DFT results

CaFe4P2 [P42/mnm]
functional: r2SCAN
unit cell volume: 196.7 Å³
number of atoms in the cell: 14
volume per atom: 14.05 Å³

IrAs3 [Im-3]
functional: MS2
cell volume V: 602.2 Å³
number of atoms in the cell: 32
volume per atom: 18.82 Å³

SrMgSn [P-62m, No. 189]
functional: r2SCAN
cell volume (Z = 3): 267.1 Å³

Rb4CdCl6 [R-3c]
functional: r²SCAN+rVV10
unit-cell volume (hexagonal axes, Z = 6): 2037 Å³

AuI [Cmcm, No. 63]
functional: r²SCAN+D3(BJ)
unit cell volume (Z = 4): 271.8 Å³

IrNi₂MgB [P4/mmm, No. 123]
functional: OFR2
cell volume V: 59.93 Å³
number of formula units Z: 1

K₃Cu(CN)₄ [R3c, No. 161]
functional: r²SCAN+rVV10
cell volume (hexagonal axes): 1323 Å³
number of formula units Z: 6

YGe₃ [Cmcm, No. 63]
functional: PET-MAD-S 1.6 (machine-learned potential)
unit-cell volume: 330.1 Å³
number of formula units Z: 4

BiB2Se6 [P-1]
functional: r²SCAN+rVV10
unit cell volume (18 atoms): 499.7 Å³

Ni₂GaTe₃ [P-3m1, No. 164]
functional: r²SCAN+rVV10
volume of the conventional unit cell: 258.6 Å³
number of formula units Z: 2
volume per atom: 21.55 Å³

Cs₃Ca₂Cl₇ [I4/mmm, No. 139]
functional: r²SCAN+rVV10
unit cell volume: 794.2 Å³
number of formula units Z: 2

BaCuSn [P4/nmm, No. 129]
functional: r²SCAN+SOC
cell volume V: 173.4 Å³
number of atoms in the cell: 6
volume per atom: 28.90 Å³

CaNi₂Cd [R-3m, No. 166]
functional: TM
unit cell volume (hexagonal axes): 229.9 Å³
number of atoms in the cell: 12

B2 MoW [Pm-3m, No. 221]
functional: LAK
cell volume V (2 atoms): 32.83 Å³
volume per atom: 16.41 Å³

Rb₂NpBr₆ [P4/mnc, No. 128]
functional: r²SCAN+U
volume of the conventional unit cell: 671.2 Å³
number of formula units Z: 2
volume per atom: 37.29 Å³

BiSe₃ [R3m, No. 160]
functional: GFN1-xTB (tight binding)
cell volume (hexagonal axes, Z = 3): 268.3 Å³

Sr2TiSnO6 [I4/m]
functional: MACE-MPA-0 (machine-learned potential)
cell volume V (Z = 2): 258.4 Å³

CsRb2BiF6 [R3]
functional: PET-MAD-S 1.6 (machine-learned potential)
cell volume V (hexagonal axes, 30 atoms): 701.5 Å³

KLaHfTiO6 [F-43m]
functional: rSCAN
conventional cell volume: 512.9 Å³
number of formula units Z: 4
volume per atom: 12.82 Å³

Rb₂OsO₄ [I-42m, No. 121]
functional: HSE06
volume of the conventional unit cell (Z = 2): 361.6 Å³

Co₄Ni₃Pt₃Cu₂ [I4/mmm, No. 139]
functional: EAM (force field)
unit cell volume (Z = 2): 281.8 Å³

Ti2SeS2 [Fddd]
functional: r²SCAN+rVV10
volume of the unit cell: 1467 Å³
number of formula units Z: 16

Cu₂In₃ [C2/m, No. 12]
functional: r²SCAN+D3(BJ)
cell volume V (Z = 2): 189.3 Å³

Mg₄SSeTe₂ [Pmm2, No. 25]
functional: LDA
unit cell volume: 226.4 Å³
number of formula units Z: 1
volume per atom: 28.30 Å³

LiMgSCl [P4/nmm]
functional: r2SCAN
cell volume: 138.2 Å³
number of formula units Z: 2
volume per atom: 17.28 Å³

CaZn [Pm-3m]
functional: optB88-vdW
unit cell volume: 45.95 Å³
number of formula units Z: 1

MoIr₃ [P6₃/mmc, No. 194]
functional: HSE06
volume of the unit cell (8 atoms): 113.1 Å³
volume per atom: 14.14 Å³

enargite-type Cu₃PS₄
functional: PBEsol
cell volume: 270.3 Å³
number of formula units Z: 2

ScBiGa₂O₆ [P-3, No. 147]
functional: r2SCAN
volume of the unit cell (30 atoms): 362.2 Å³
volume per atom: 12.07 Å³

ZnPtAs [F-43m]
functional: PET-OMat-S (machine-learned potential)
cell volume V: 218.9 Å³
number of atoms in the cell: 12

LaInO [P4/nmm, No. 129]
functional: PBEsol
cell volume: 138.5 Å³
number of formula units Z: 2
volume per atom: 23.08 Å³

Hf₂ZrTi₂O₁₀ [R3m, No. 160]
functional: PET-OMat-S (machine-learned potential)
unit cell volume (hexagonal axes, 45 atoms): 466.8 Å³